Calculated properties

| Crystal | Symmetry | Case | Theory | Estimated energy of Ce³⁺'s lowest 4f-5d absorption [eV] |
|---|---|---|---|---|
| SrMg2Al2N4 | P4/m | site: Sr2 | r²SCAN+U ΔSCF, scaled to measurement | 2.23 |